Crystal; Symmetry; Functional; net magnetic moment μ [μ_B/atom]
thallium copper thorium telluride TlCuThTe3; Cmcm; r2SCAN+rVV10; 0.00